At the r²SCAN level, triclinic In11Sb3O24 (P1) shows a unit-cell volume of 465.9 Å³ and a number of atoms in the cell of 38.
According to HSE06+D3, monoclinic TeI3 (Cm) has a volume of the conventional unit cell (Z = 4) of 716.0 Å³.
According to CHGNet 0.3.0 (machine-learned potential), Ru2Co2NiSi10 (R3m) has a conventional cell volume (hexagonal axes) of 623.5 Å³, a number of atoms in the cell of 45 and a volume per atom of 13.86 Å³.
At the GGA-PBEsol level, A-type Y2O3 (P-3m1) shows a cell volume of 66.25 Å³ and a number of atoms in the cell of 5.
At the r2SCAN+D3(BJ) level, YSi2TaSe8 (I-4m2) shows a cell volume V of 594.9 Å³ and a number of atoms in the cell of 24.
At the r2SCAN+rVV10 level, monoclinic NiPdNbTe3 (nickel palladium niobium telluride) (P2_1/m) shows a cell volume of 284.5 Å³, a number of atoms in the cell of 12 and a volume per atom of 23.71 Å³.
At the MACE-MPA-0 (machine-learned potential) level, orthorhombic GaLuO3 shows a unit cell volume of 218.0 Å³ and a number of formula units Z of 4.
At the SG4 level, ZnCd3Sb4P4 (P1) shows a conventional cell volume of 291.8 Å³ and a number of formula units Z of 1.
At the r²SCAN level, orthorhombic HfTi2C3 (hafnium titanium carbide) (Immm) shows a volume of the unit cell of 131.6 Å³, a number of formula units Z of 2 and a volume per atom of 10.97 Å³.
At the GGA-PBEsol level, B2 YMg (Pm-3m) shows a conventional cell volume (Z = 1) of 53.07 Å³.
At the r²SCAN level, monoclinic Cu4Al intermetallic (C2/m) shows a cell volume V of 119.4 Å³, a number of formula units Z of 2 and a volume per atom of 11.94 Å³.
At the MACE-MPA-0 (machine-learned potential) level, monoclinic LiAg3Br4 (lithium silver bromide) (C2/m) shows a unit-cell volume (Z = 2) of 389.5 Å³ and a volume per atom of 24.34 Å³.
At the r²SCAN level, orthorhombic Pb3ZrTi2O9 (lead zirconium titanium oxide) (Pmm2) shows a unit cell volume (Z = 1) of 204.1 Å³.
At the rVV10 level, trigonal Ge3Cl2Br4 (P-3m1) shows a volume of the unit cell of 257.8 Å³ and a number of formula units Z of 1.
At the GGA-PBEsol level, tetragonal Mg2Rh2Si (magnesium rhodium silicide) (P4/mbm) shows a unit-cell volume (Z = 2) of 158.0 Å³.
According to r2SCAN+rVV10, monoclinic CuCrZrSe4 (copper chromium zirconium selenide) (Cm) has a unit cell volume of 286.2 Å³, a number of formula units Z of 2 and a volume per atom of 20.44 Å³.
According to r²SCAN, orthorhombic Y6Pt2In intermetallic (Immm) has a conventional cell volume of 970.6 Å³ and a number of atoms in the cell of 36.
According to PET-OMat-S (machine-learned potential), orthorhombic MoAlO4 (molybdenum aluminum oxide) (Cmmm) (remark: doubtful: it relaxed to a cell whose proportions differ from the given one's by over 8%) has a unit cell volume of 124.0 Å³ and a number of atoms in the cell of 12.
According to LDA, ScTiAg (P4/nmm) has a cell volume of 106.9 Å³, a number of formula units Z of 2 and a volume per atom of 17.81 Å³.
According to r²SCAN, zinc-blende InSb (F-43m) has a unit-cell volume of 281.8 Å³ and a number of atoms in the cell of 8.
At the PET-OMat-S (machine-learned potential) level, tetragonal Ir5CoAl4 intermetallic (P4/mmm) shows a cell volume V of 135.9 Å³ and a number of formula units Z of 1.
According to MACE-MPA-0 (machine-learned potential), orthorhombic TiFe2Co2Au intermetallic (Imm2) has a unit-cell volume (Z = 2) of 156.7 Å³.
At the PET-OMat-S (machine-learned potential) level, VWGe2Si2 (Cmmm) shows a volume of the unit cell (12 atoms) of 170.6 Å³ and a volume per atom of 14.22 Å³.
According to HSEsol, monoclinic In8Ag8NTe15 (C2) has a cell volume V of 1992 Å³, a number of atoms in the cell of 64 and a volume per atom of 31.12 Å³.